| Compound | Space group | Functional | Result |
|---|---|---|---|
| monoclinic SrCaO4 | C2, #5 | MACE-MPA-0 (machine-learned potential) | volume of the conventional unit cell 172.2 Å³; number of formula units Z 2 |
| La2Mg4RhAg | Amm2 | r2SCAN | volume of the conventional unit cell 388.3 Å³; number of atoms in the cell 16 |
| CoRh3O6 | R3 | r2SCAN | volume of the conventional unit cell (hexagonal axes) 300.9 Å³; number of atoms in the cell 30 |
| tetragonal VMo5Sn2 | P-4m2, #115 | TM | volume of the conventional unit cell 129.5 Å³; number of atoms in the cell 8 |
| ScInTe2 | R-3m | HISS | volume of the conventional unit cell (hexagonal axes, Z = 3) 373.6 Å³ |
| trigonal Hf6Se2S | P-3m1, #164 | r2SCAN | volume of the conventional unit cell 182.6 Å³; number of formula units Z 1; volume per atom 20.29 Å³ |
| trigonal Ti3B5O | P-3m1, #164 | r2SCAN | volume of the conventional unit cell (18 atoms) 164.9 Å³ |
| monoclinic Fr2Zn2S3 | C2/m, #12 | r2SCAN+rVV10 | volume of the conventional unit cell (14 atoms) 388.1 Å³ |